First-principles data

In5AlAs2Sb4 (P3m1)
functional: vdW-DF-cx
unit cell volume (Z = 1): 381.5 Å³

Fe3GaAl2 (P4/mmm)
functional: DFT (r2SCAN)
cell volume V (6 atoms): 76.80 Å³

Cu2AlGaCl8 (C2)
functional: hybrid DFT (HSE06)
conventional cell volume (24 atoms): 674.5 Å³

WPd5Pt6 (Immm)
functional: DFT (r2SCAN)
conventional cell volume (24 atoms): 361.4 Å³